Compound	Symmetry	Functional	Magnetic moment [μB per formula unit]
B2 CoFe	Pm-3m	HSE12s	5.0